{"compound": "SrPd2In2", "space_group": "P4/nmm, tetragonal", "method": "r2SCAN", "unscreened intraband plasma energy [eV]": 4.95, "smallest principal Drude plasma energy ħω_p [eV]": 3.58, "lowest plasmon energy [eV]": 10.41, "plasmonic quality factor −ε1/ε2 at 633 nm": 1.3, "opaque-surface solar absorptance α_sol [%]": 28, "T_lum (film thickness 10 nm) [%]": 44}